{"compound": "TlAg6Se3", "space_group": "P63/m, No. 176", "method": "DFT (PBE)", "cell volume V (20 atoms) [Å³]": 451.4}
{"compound": "Ge(NH2)2F2", "space_group": "C2/m, No. 12", "method": "r2SCAN+rVV10", "unit cell volume (18 atoms) [Å³]": 143.6}
{"compound": "TiPt2Al5", "space_group": "I4/mmm, No. 139", "method": "vdW-DF-C09", "unit cell volume (Z = 2) [Å³]": 243.6}
{"compound": "Ta6W5Co", "space_group": "Immm, No. 71", "method": "r2SCAN+rVV10", "unit cell volume [Å³]": 390.4, "number of atoms in the cell": 24}